r²SCAN predicts that RhTi (space group P4/mmm) (applied [100]–[001] shear of +4.5%) has a density of states within about 0.2 eV of the Fermi energy of 1.136 states/eV per atom, a Fermi velocity averaged over the Fermi surface of 3.635 10⁵ m/s, a strain-induced change in total energy of 4.268 meV atom⁻¹ and a shear stress σs of 2.295 GPa.

r2SCAN+D3(BJ)-ATM predicts that AlGaNa2Te4 (space group I-42m) has a hole conductivity effective mass (directional harmonic mean) of 0.497 mₑ.

HSE06 gives fluornatrocoulsellite (AlCaF14Mg3Na3) a computed Eg^dir of 9.34 eV and a computed electronic band gap Eg with SOC included of 9.33 eV.

r2SCAN+rVV10 gives tin ditelluride (SnTe2) (space group P6_3mc) ((0001) plane strained biaxially by -3%) a unit cell dimension a of 4.033 angstrom, a c of 13.50 angstrom, a theoretical density of 6.533 g/cm^3, a mean NN distance of 2.938 angstrom, a min. Sn–1NN distance of 2.936 angstrom and a distance from tin to the furthest atom in its first coordination sphere of 2.941 angstrom.

r²SCAN predicts that Co2NiSi (space group I-4m2) has a bulk modulus of 215 GPa.

HSE06 predicts that Mo2Mn2VCo (space group C2/m) has a Debye temperature from elastic constants of 484.1 K.

r²SCAN gives Al7Cu5Y (space group Imm2) a spectral reflectance R(λ) at 450 nm of 62 %, a spectral reflectance R(λ) at 550 nm of 62 %, a spectral reflectance R(λ) at 633 nm of 61 % and a spectral reflectance R(λ) at 650 nm of 60 %.

LDA predicts that C substituting for Ge (site 3 of 5) in SnGe5Si8 (space group Imm2) (1 in 10) (remark: doubtful: it includes the strain energy of another functional's geometry) has a substitution energy E_sub of 1.79 eV.